Computed values

Crystal  Space group  Case  Method  Remark  Result
rhombohedral Zr2Mo3Co  R-3m  -  DFT-r2SCAN  -  4d-projected electron count per Zr site in the occupied bands 2.9; occupied Zr 4d band centre relative to EF -1.84 eV; 4d-projected electron count per Mo site in the occupied bands 5.3; occupied Mo 4d band centre relative to EF -2.31 eV; 3d-projected electron count per Co site in the occupied bands 7.7; occupied Co 3d band centre relative to EF -2.34 eV
rhombohedral LaMg3Bi3  R-3  holes  r2SCAN+SOC  The undoped crystal's own electrons and holes change the coefficient by 10 μV/K or more up to 10¹⁸ per cm³ at 600 K and up to 10¹⁹ at 900 K, and the second set's often at heavier doping and lower temperature too. Those values hang on the gap, and on giving electrons and holes the same relaxation time. r2SCAN usually makes a gap too narrow. HSE06 gives these bands a gap of 0.48 eV  (PF/τ)_max (300 K) 5.1 ×10¹⁰ W/(m K² s); (PF/τ)_max (600 K) 13 ×10¹⁰ W/(m K² s); (PF/τ)_max (900 K) 23 ×10¹⁰ W/(m K² s)
cubic Ni3PtN  Pm-3m  -  DFT-r2SCAN  -  shear elastic modulus 81.4 GPa; elastic modulus (E) 219 GPa; Poisson's ratio 0.35; volumetric mass density 11.9 g/cm³; bulk modulus B 238 GPa; Ranganathan–Ostoja-Starzewski anisotropy index 0.32
AgVO2(IO3)2  Pccn  -  BLYP  it relaxed far from the starting structure  cell length a 11.062 Å; lattice parameter b 19.962 Å; unit cell dimension c 14.383 Å